Al3VZr2 in #166, +2.4% uniaxial strain along [0001]
functional: PBEsol+DMFT
electronic specific heat coefficient: 27.606 mJ/(mol K²)